Calculated properties

We ran HSE on Na₂YCuF₈ [P-1] and found that its calculated band gap is 3.66 eV.
We ran r²SCAN on neutral P on the Al site (next to 4 Sb) in In₃Al₂P₃Sb₂ [Cm] (30-atom cell, from the pure elements) and found that its defect formation energy is 2.17 eV.
When Cu3Au-type PtNi₃ (-2% biaxial strain in the (110) plane) is calculated with HSE (remark: doubtful: the cells may be in different spin or electronic states, so their differences needn't come from the stated change), the net moment is 0.82 μB/atom. Experiment gives unstrained PtNi3 (Cu3Au type, Pm-3m) a saturation moment per atom of 0.415 μB (0 K, ordered state).
We ran r²SCAN on Mg₃Ag₅In [P6₃/mcm] and found that its interband ε2 (3 eV) is 6.8 and its interband ε2 (5 eV) is 2.3.
We ran r2SCAN+U on Li₈NpO₆ [R-3] and found that its magnetisation is 0.24 T.
When BSe [R-3m] (at 1 GPa) is calculated with r2SCAN+D4, the mean electron mass is 0.33 m_e.
When a pair of Fe_Si and Si_Fe antisite defects in diiron silicide [P-3m1] (charge: 0) is calculated with r²SCAN, the energy to exchange two nearby atoms is 0.74 eV.
We ran r²SCAN on LaAu₄In₅ [C2/m] and found that its permittivity at 633 nm (ε1) is -11 and its permittivity at 633 nm (ε2) is 20.
We ran r²SCAN on V₃B₄ [Immm] and found that its lowest optical phonon at the zone centre (negative if imaginary) is 249.6 cm⁻¹.
We ran r²SCAN on MgIn4SnS8 [R3m] and found that its rms displacement along one axis at 0 K (Mg) is 0.060 Å, its rms displacement along one axis at 0 K (In) is 0.043 Å, its rms displacement along one axis at 0 K (Sn) is 0.044 Å and its rms displacement along one axis at 0 K (S) is 0.055 Å.
When Y₂Pd₃ZnSi₄ [P-4m2] is calculated with vdW-DF3-opt1, the volume is 17.0 Å³/atom.
We ran r²SCAN on LiNbFeSi [F-43m] and found that its electron density of states mass is 0.74 m_e, its effective density of conduction states at 300 K is 1.6e+19 per cm³, its distance to the next conduction band is 0.80 eV, its hole mass is 0.87 m_e, its hole density of states mass is 3.6 m_e and its effective density of valence states at 300 K is 1.7e+20 per cm³.
When Li₂SnSiS₄ [Cm] is calculated with r2SCANh, the calculated band gap is 2.96 eV.
When the (001) surface of TiCoSi [Pnma] (ending in Co over Si) is calculated with r²SCAN, the outer atoms move out from slab middle (Co) is -0.09 Å.
When TiW2Co [Fm-3m] (double counting: fixed, bands: pbesol, kelvin: 600) is calculated with PBEsol+DMFT at 600 K with a fixed double counting, the magnetic ions' share of the states at the poorer edge of the gap by DMFT, taken as 0 if there is no gap or a wide band sets it is 0.00 %.
When WMo2O6 [P42/mnm] is calculated with r2SCAN+U, the rms displacement along one axis at 0 K (W) is 0.026 Å, the rms displacement along one axis at 0 K (Mo) is 0.031 Å and the rms displacement along one axis at 0 K (O) is 0.054 Å.
We ran r²SCAN on TiVCu [P4/nmm] and found that its states at the Fermi level is 0.80 per eV per atom.
We ran r2SCAN+U on FeTi₃Sn₂(PO₄)₆ [P1] and found that its elastic constant (C45) is -0.1 GPa, its elastic constant (C46) is 3.1 GPa and its elastic constant (C56) is 3.0 GPa.
When MgPd₂Zn₁₀ [Fmmm] is calculated with r²SCAN, the permittivity at 633 nm (ε1) is -21 and the permittivity at 633 nm (ε2) is 20.
We ran r²SCAN on FePt₂ [Cmcm] and found that its sizes of spin moments (with spin-orbit coupling, Fe) is 3.42 μB, its sizes of spin moments (with spin-orbit coupling, Pt) is 0.38 μB and its net spin moment (with spin-orbit coupling) is 4.05 μB per formula unit.
We ran r2SCAN+rVV10 on the HgCdO₂(100) [C2/m]/ScAlN₂(010) [Pmc2₁] [wurtzite (10-10)] interface and found that its work of separation is 1.86 J/m², its shortest distance across is 2.09 Å and its interface dipole is 0.933 eV.
We ran r2SCAN+rVV10 on non-crystalline 56.5Al₂O₃·38.7MgO·4.8La₂O₃ (remark: a learned potential made the glass) and found that its electronic dielectric constant is 2.90 and its static dielectric constant is 9.91.
We ran r²SCAN on KZn₂(HPO₄)(PO₄) [P-1] and found that its field gradient Vzz (K) is -1.53 ×10²¹ V/m², its field gradient's asymmetry (K) is 0.64, its quadrupole coupling size (K) is 2.22 MHz, its highest NQR line (K) is 1.19 MHz, its field gradient Vzz (H) is 2.67 ×10²¹ V/m² and its field gradient's asymmetry (H) is 0.13.
When Ca3AuAl3Ge2 [P-62m] is calculated with r2SCAN+rVV10, the energy of formation is -0.69 eV/atom.